{"formula": "InNbTeO₅(TeO₃)", "sg": "Pca2₁", "case": "neutral Va_Nb, Nb-rich limit", "xc": "r²SCAN", "unrelaxed defect formation energy [eV]": 19.24, "ΔM_net [Bohr magnetons]": 1}